First-principles data

Y2PtTe (R3m) by GGA-PBEsol => bulk modulus 74 GPa
Ti2ON (R-3m) by r2SCAN meta-GGA => energy of formation -2.33 eV/atom
carbon disulfide (CS2) (Pa-3), +1.6% (001) biaxial strain, out-of-plane dimension fixed by DFT-LDA => calculated smallest direct gap 3.402 eV
Eu2H3Cl (P-3m1), at 300 K by r2SCAN meta-GGA => median free path (heat carriers) 12 nm, median speed (heat carriers) 1.7 km/s, median lifetime (heat carriers) 7.4 ps
Sc2SeS (R-3m) by DFT-LDA => energy of formation -1.98 eV/atom
BaPdCuSb2 (P4/nmm) by r2SCAN meta-GGA => mean Bader basin volume (Ba) 26.1 Å³, mean Bader basin volume (Pd) 22.3 Å³, mean Bader basin volume (Cu) 16.9 Å³, mean Bader basin volume (Sb) 27.8 Å³
LaBiOS2 (P4/nmm) by optB86b-vdW => density 6.25 g/cm³, energy above competing phases 1 meV/atom
Sm2OS2 (P21/c) by r2SCAN meta-GGA => electron Frohlich coupling 2.85, electron polaron binding 129 meV, hole Frohlich coupling 2.06, hole polaron binding 93 meV, mean longitudinal polar phonon 44 meV
cesium heptafluoroxenate (CsXeF7) (P213) by r2SCAN meta-GGA => highest polar longitudinal frequency 568 cm-1
MgHfAs2 (Fd-3m) by r2SCAN meta-GGA => volume 20.4 Å³/atom
2H delafossite AgAlO2(10-10) covered by rhombohedral PdCoO2(01-12) by r²SCAN+rVV10 => shortest distance across 1.84 Å, interface dipole 0.211 eV
BeSiAsP (Cc) by r2SCAN meta-GGA (remark: signs depend on the cell's orientation) => piezoelectric strain coefficient (d11) -0.3 pC/N, piezoelectric strain coefficient (d12) -0.1 pC/N, piezoelectric strain coefficient (d13) 0.0 pC/N, piezoelectric strain coefficient (d15) 2.1 pC/N, piezoelectric strain coefficient (d24) -2.1 pC/N, piezoelectric strain coefficient (d26) 0.1 pC/N